DFT results

zircon-type HfSiO4(110)/monoclinic YNbO4(010) stack / r²SCAN+rVV10 / interface separation energy: 1.08 J m⁻² / minimum interfacial distance: 2.07 Å / interface dipole barrier: 0.77 eV
orthorhombic RuP2(010)/monoclinic HgCdO2(11-1) stack / r²SCAN+rVV10 / interface separation energy: 1.55 J m⁻² / minimum interfacial distance: 1.53 Å / interface dipole barrier: 0.07 eV
tetragonal LaOBr(001)/orthorhombic CsPbBr3(010) stack / r²SCAN+rVV10 / interface separation energy: 0.273 J m⁻² / minimum interfacial distance: 3.15 Å / interface dipole barrier: -0.244 eV
cubic BaSnO3(100)/cubic BaZrO3(100) stack / r²SCAN+rVV10 / interface separation energy: 3.11 J m⁻² / minimum interfacial distance: 2.03 Å / interface dipole barrier: 1.89 eV
δ-Ni2Si(100)/tetragonal CuInS2(101) stack / r²SCAN+rVV10 (remark: this method failed a lab check: work of separation) / interface separation energy: 1.77 J m⁻²
cubic ZrN(100)/fcc Au(100) stack / r²SCAN+rVV10 / interface separation energy: 2.23 J m⁻² / minimum interfacial distance: 2.79 Å / junction contact potential: -3.01 eV
cubic CaSe(100)/rhombohedral GaBO3(10-11) stack / r²SCAN+rVV10 / interface separation energy: 0.72 J m⁻² / minimum interfacial distance: 2.11 Å / interface dipole barrier: -0.67 eV
tetragonal VNi3(112)/cubic MgAg(110) stack / r²SCAN+rVV10 / interface separation energy: 2.94 J m⁻² / minimum interfacial distance: 2.43 Å / junction contact potential: 0.98 eV